MoIr<sub>3</sub> intermetallic (Pmmn) / r²SCAN / ħω_p 4.66 eV / rms electron group velocity at E<sub>F</sub> 4.39 ×10⁵ m/s / ρλ 10.8 ×10⁻¹⁶ Ω m² / lowest plasma frequency ω<sub>p</sub> 4.54 eV / maximum plasma energy ħω_p 4.82 eV / product of bulk resistivity and mean free path (ρ<sub>0λ</sub>) along the optimal axis 10.4 ×10⁻¹⁶ Ω m²
ZrFe<sub>4</sub>Ir intermetallic (F-43m) / r²SCAN / absolute local spin moment on Zr including SOC 0.39 μB / absolute local spin moment on Fe including SOC 2.74 μB / absolute local spin moment on Ir including SOC 0.84 μB / net spin moment with SOC 10.73 μB per formula unit
Ca3PuN4 (C2/m, no. 12) / r²SCAN / net spin moment 0.12 Bohr magnetons per atom
InTe (Fm-3m) / r2SCAN+rVV10 / modulus of rigidity 15.6 GPa / Young's modulus E 42.3 GPa / Poisson's ratio σ 0.36 / ρ<sub>calc</sub> 6.79 g/cm^3 / bulk modulus B 49.5 GPa / universal anisotropy 0.28 [experiment: bulk modulus 69.7 GPa (6-coordinate); InTe (I4/mcm): density 6.29 g/cm³ (298 K)]
hafnium zirconium antimonide (HfZr<sub>2</sub>Sb<sub>3</sub>) (Cmcm) / r²SCAN / Hf 5d orbital occupancy per atom 3.1 / occupied Hf 5d band center relative to the Fermi level -1.92 eV / Zr 4d orbital occupancy per atom 3.2 / occupied Zr 4d band center relative to the Fermi level -1.89 eV / Sb 5s orbital occupancy per atom 1.5 / occupied Sb 5s band center relative to the Fermi level -9.63 eV
cesium sodium manganese oxide (Cs<sub>2</sub>NaMnO<sub>4</sub>) (P2<sub>1</sub>/m) / HSE06 / theoretical E<sub>g</sub> 3.58 eV
manganese indium carbide (Mn<sub>3</sub>InC) (Pm-3m), (100)-oriented surface, terminated by MnIn over Mn<sub>2</sub>C / r²SCAN / E<sub>vac</sub> − E<sub>F</sub> 4.33 eV
MgY2S3 (I4/mmm), (110) surface, 10.7 Å film / HSE06 / theoretical E<sub>g</sub> 0.00 eV
potassium platinum hydride (K<sub>3</sub>PtH<sub>5</sub>) (P4/mbm) / r²SCAN / Pugh's ductility index (B/G) 1.85 / compressional wave velocity 3.16 km/s / transverse sound velocity 1.77 km/s / average speed of sound 1.97 km/s / Debye temperature 227 K / minimal lattice thermal conductivity (k<sub>min</sub>) 0.56 W/(m·K)
In (101) on a HfO<sub>2</sub> (210) (polar orthorhombic hafnia type) substrate / r2SCAN+rVV10 (remark: this method failed a lab check: a work of adhesion's change between two substrates) / ideal work of separation (W<sub>sep</sub>) 0.750 J/m2 / work of adhesion (capped at twice the metal surface energy) 0.753 J/m2 / angle of contact 62.8 degrees
calcium hafnium titanium oxide (CaHfTi<sub>2</sub>O<sub>7</sub>) (P-1), Hf vacancy, site 2i at 0.25 1.0 0.48 / r2SCAN with HSE06 band edges / emission FWHM at 300 K for electron capture in charge state 0 0.83 eV
magnesium zinc oxide (Mg<sub>3</sub>Zn<sub>2</sub>O<sub>5</sub>) (C2/m), -1.5% biaxial strain in the (010) plane / HSE06 / softest optical mode frequency at q = 0 (negative if unstable) 145.2 cm-1
calcium tin oxide (Ca<sub>2</sub>SnO<sub>4</sub>) (Pbam), (100)-oriented surface, 14.3 Å film / SG4 / surface ionisation energy 5.39 eV
HfCu2P2 (P-3m1), (0001) surface, ending in Cu over P / r²SCAN / surface relaxation Δz of the outer Cu atoms (relative to the slab center, outward positive) -0.39 Å
cesium mercury fluoride (Cs<sub>2</sub>HgF<sub>6</sub>) (P6<sub>3</sub>mc) / r²SCAN / absolute local spin moment on Hg including SOC 0.57 μB / absolute local spin moment on F including SOC 0.23 μB
lanthanum scandium tin oxide (La<sub>2</sub>ScSnO) (P4/mmm) / r²SCAN / principal component of the electric field gradient at the lanthanum site -3.45 ×10²¹ V/m² / (V<sub>xx</sub> − V<sub>yy</sub>)/V<sub>zz</sub> at the La site 0.46 / magnitude of e²qQ/h at the La site 17.2 MHz / highest nuclear quadrupole resonance frequency of lanthanum 3.60 MHz / principal component of the electric field gradient at the scandium site -6.22 ×10²¹ V/m² / (V<sub>xx</sub> − V<sub>yy</sub>)/V<sub>zz</sub> at the Sc site 0.00